PBE predicts that Fe2AlB2 MAB phase has a volume of the conventional unit cell of 91.63 Å³ and a number of formula units Z of 2.